IrNi (I4₁/amd) by r²SCAN => hydrostatic bulk modulus 290 GPa
Ba2LaSbO6 (Fm-3m) by r²SCAN => hydrostatic bulk modulus 131 GPa
Tb11Pd4In9 (Cmmm) by r²SCAN => hydrostatic bulk modulus 70.8 GPa
Tm2YbS4 (Pnma) by r²SCAN => hydrostatic bulk modulus 73.5 GPa